DFT results

| Formula | Space group | System | Theory | Remark | Result |
|---|---|---|---|---|---|
| AgIrCl2F4 | #12 | - | r²SCAN | - | 50 K vibrational entropy 41.6 J/(mol K); 100 K vibrational entropy 96.0 J/(mol K); 200 K vibrational entropy 185.6 J/(mol K); 298 K vibrational entropy 251.2 J/(mol K); 600 K vibrational entropy 380.0 J/(mol K); 1000 K vibrational entropy 479.2 J/(mol K) |
| amorphous W80Cu15P5 | - | - | r²SCAN | a learned potential made the glass | vibrational entropy at 300 K 4.43 k_B per atom; zero-point energy (ZPE) 27.9 meV atom⁻¹ |
| SrPt3Bi3 | #176 | - | r2SCAN+rVV10 | - | energy above the convex hull 68 meV atom⁻¹; energy of cohesion 4.47 eV/atom; electronic DOS g(EF) 0.71 per eV per atom; Sommerfeld constant without mass enhancement 11.76 mJ/(mol K²); crystal density 12.19 g/cm³; DFT+SOC formation energy -0.390 eV/atom |
| CsEuAg2Te4 | #99 | - | r2SCAN+rVV10 | - | energy above the convex hull 0.0 meV atom⁻¹; energy of cohesion 3.29 eV/atom; electronic DOS g(EF) 0.41 per eV per atom; Sommerfeld constant without mass enhancement 7.68 mJ/(mol K²); crystal density 6.76 g/cm³; DFT+SOC formation energy -0.846 eV/atom |
| La7Ag2Te2 | Imm2 | - | r²SCAN | - | energy above the convex hull 40 meV atom⁻¹; energy of cohesion 4.16 eV/atom; electronic DOS g(EF) 0.74 per eV per atom; Sommerfeld constant without mass enhancement 19.1 mJ/(mol K²); crystal density 6.45 g/cm³; DFT+SOC formation energy -0.725 eV/atom |
| Y3CrB7 | Cmcm | - | r²SCAN | - | energy above the convex hull 0.0 meV atom⁻¹; energy of cohesion 6.02 eV/atom; electronic DOS g(EF) 0.18 per eV per atom; Sommerfeld constant without mass enhancement 4.7 mJ/(mol K²); crystal density 5.12 g/cm³ |
| CoFe7B4 | #38 | pressurized to 6 GPa | PBEsol+DMFT | - | electronic specific heat coefficient Cel/T 131.0 mJ/(mol K²) |
| Sr2Ni3AgSb4 | #115 | - | r²SCAN | - | energy above the convex hull 56 meV atom⁻¹; energy of cohesion 3.60 eV/atom; electronic DOS g(EF) 0.45 per eV per atom; Sommerfeld constant without mass enhancement 10.5 mJ/(mol K²); crystal density 7.20 g/cm³; DFT+SOC formation energy -0.543 eV/atom |